r2SCAN meta-GGA predicts that C15 ScIr2 (Fd-3m) has a permittivity at 633 nm (ε1) of -1.7 and a permittivity at 633 nm (ε2) of 54.

r2SCAN meta-GGA gives Ni₂SrAsP (I4mm) a permittivity at 633 nm (ε1) of -1.5 and a permittivity at 633 nm (ε2) of 6.2.

r²SCAN+rVV10 predicts that La₈GeAs₃Se₄ (R3̄m) has a permittivity at 633 nm (ε1) of 5.5 and a permittivity at 633 nm (ε2) of 3.9.

r2SCAN meta-GGA predicts that Al₂Ba₃Ge₂ (Immm) has a permittivity at 633 nm (ε1) of 8.0 and a permittivity at 633 nm (ε2) of 15.

r2SCAN meta-GGA predicts that ScLaCa₂S₄ (P2/m) has a permittivity at 633 nm (ε1) of 0.64 and a permittivity at 633 nm (ε2) of 1.6.

r²SCAN+rVV10 gives ZrCuKTe₂S (Cmcm) a permittivity at 633 nm (ε1) of 14 and a permittivity at 633 nm (ε2) of 7.2.

r2SCAN meta-GGA predicts that Ga₃Y₇N₂ (Cmmm) has a permittivity at 633 nm (ε1) of 3.8 and a permittivity at 633 nm (ε2) of 22.

r2SCAN meta-GGA gives Ga₃RuZr₃ (C2/m) a permittivity at 633 nm (ε1) of 0.69 and a permittivity at 633 nm (ε2) of 18.

r2SCAN meta-GGA gives CuIr₃Hf₄ (I4/mmm) a permittivity at 633 nm (ε1) of -3.0 and a permittivity at 633 nm (ε2) of 15.

r2SCAN meta-GGA predicts that ZnPt₂Hf (I4/mmm) has a permittivity at 633 nm (ε1) of 9.6 and a permittivity at 633 nm (ε2) of 25.

r2SCAN meta-GGA predicts that SnNb₄C₂As (P6̄m2) has a permittivity at 633 nm (ε1) of 0.06 and a permittivity at 633 nm (ε2) of 21.

r2SCAN meta-GGA predicts that GaFeSc (Imma) has a permittivity at 633 nm (ε1) of -2.2 and a permittivity at 633 nm (ε2) of 16.

r2SCAN meta-GGA gives Ga₂La₃Si₄ (C2/m) a permittivity at 633 nm (ε1) of -1.9 and a permittivity at 633 nm (ε2) of 17.

r2SCAN meta-GGA predicts that CrB-type PtTh has a permittivity at 633 nm (ε1) of -4.4 and a permittivity at 633 nm (ε2) of 15.

r2SCAN meta-GGA gives InYBa (P4/nmm) a permittivity at 633 nm (ε1) of 3.2 and a permittivity at 633 nm (ε2) of 16.

r2SCAN meta-GGA predicts that TiYGe₄ (Amm2) has a permittivity at 633 nm (ε1) of 5.7 and a permittivity at 633 nm (ε2) of 21.